Computed values

Task: estimate the r²SCAN result for monoclinic CsGdN4H8 [No. 9].
Answer: electron mass (at 21° from the normal to the ab plane) 0.50 m_e and electron mass (across that direction) 0.48 m_e

Task: estimate the r2SCAN+rVV10 result for hexagonal CeRbSe2 [No. 194].
Answer: electron mass (in the ab plane) 12 m_e

Q: What does r²SCAN give for rhombohedral CsSbF6 [No. 166]?
A: The electron mass (in the ab plane) is 0.85 m_e and the electron mass (along c) is 0.94 m_e.

Task: estimate the r²SCAN result for hexagonal NbKSe2 [No. 194].
Answer: electron mass (in the ab plane) 1.1 m_e and electron mass (along c) 0.58 m_e

Task: estimate the r2SCAN+rVV10 result for triclinic C9H8INO2S [No. 2].
Answer: electron mass (at 3° from a) 1.7 m_e and electron mass (at 6° from the normal to the ab plane) 17 m_e

Q: What does r2SCAN+U give for monoclinic MnGe2F6 [No. 15]?
A: The electron mass (at 16° from [101]) is 0.86 m_e, the electron mass (along b) is 1.6 m_e and the electron mass (at 13° from [10−1]) is 2.6 m_e.

Task: estimate the r²SCAN result for orthorhombic ZnY2S4 [No. 62].
Answer: electron mass (along b) 0.38 m_e, electron mass (along a) 1.2 m_e and electron mass (along c) 2.1 m_e

Task: estimate the r²SCAN result for orthorhombic NpZnO4 [No. 65].
Answer: electron mass (along c) 1.6 m_e, electron mass (along a) 7.4 m_e and electron mass (along b) 12 m_e

Q: What does r2SCAN+rVV10 give for rhombohedral AuFr2Br [No. 166]?
A: The electron mass (in the ab plane) is 0.40 m_e and the electron mass (along c) is 0.34 m_e.

Task: estimate the r2SCAN+rVV10 result for triclinic C18H20N8O2Pt [No. 2].
Answer: electron mass (at 7° from a) 2.6 m_e and electron mass (at 17° from c) 7.8 m_e

Q: What does r²SCAN give for monoclinic BeCaTeO5 [No. 15]?
A: The electron mass (at 4° from a) is 0.58 m_e and the electron mass (across that direction) is 0.65 m_e.

Q: What does r2SCAN+rVV10 give for monoclinic C2H8AuClN4S2 [No. 15]?
A: The electron mass (along c) is 0.45 m_e and the electron mass (normal to the bc plane) is 16 m_e.

Task: estimate the r²SCAN result for hexagonal Ca3RhC3N3 [No. 176].
Answer: electron mass (in the ab plane) 0.64 m_e and electron mass (along c) 1.6 m_e

Task: estimate the r²SCAN result for orthorhombic PaTeClO6 [No. 74].
Answer: electron mass (along c) 1.4 m_e, electron mass (along a) 1.6 m_e and electron mass (along b) 1.8 m_e

Q: What does r²SCAN give for monoclinic MoCaBa2O6 [No. 12]?
A: The electron mass (along b) is 0.92 m_e, the electron mass (at 4° from c) is 0.94 m_e and the electron mass (at 4° from the normal to the bc plane) is 1.1 m_e.

Q: What does r²SCAN give for monoclinic K5IO6 [No. 12]?
A: The electron mass (at 11° from the normal to the ab plane) is 0.48 m_e, the electron mass (at 11° from a) is 0.57 m_e and the electron mass (along b) is 0.58 m_e.

Task: estimate the r²SCAN result for Na3RhH4 [Cmcm].
Answer: electron mass (along a) 0.17 m_e, electron mass (along b) 0.88 m_e and electron mass (along c) 1.1 m_e

Q: What does r²SCAN give for Tutton salt Tl2Mg(SO4)2·6H2O?
A: The electron mass (at 4° from a) is 0.68 m_e, the electron mass (at 4° from the normal to the ab plane) is 0.95 m_e and the electron mass (along b) is 2.1 m_e.

Q: What does r2SCAN+rVV10 give for monoclinic C17H13NO2 [No. 4]?
A: The electron mass (at 3° from a) is 1.8 m_e, the electron mass (along b) is 2.6 m_e and the electron mass (at 3° from the normal to the ab plane) is 12 m_e.

Task: estimate the r2SCAN+rVV10 result for triclinic C11H9AuCl3N [No. 2].
Answer: electron mass (at 18° from [11−1]) 19 m_e and electron mass (at 4° from [1−11]) 45 m_e

Q: What does r²SCAN give for rhombohedral AlLiK2H6 [No. 166]?
A: The electron mass (in the ab plane) is 0.41 m_e and the electron mass (along c) is 0.61 m_e.

Task: estimate the r2SCAN+rVV10 result for monoclinic Np2MgK2Se6 [No. 12].
Answer: electron mass (along a) 16 m_e and electron mass (along b) 18 m_e

Q: What does r²SCAN give for thortveitite (Sc2Si2O7) [C2/m]?
A: The electron mass (along b) is 1.8 m_e, the electron mass (at 8° from the normal to the bc plane) is 2.2 m_e and the electron mass (at 8° from c) is 2.7 m_e.

Task: estimate the r²SCAN result for CmHPo [P-6m2].
Answer: electron mass (in the ab plane) 0.45 m_e and electron mass (along c) 1.1 m_e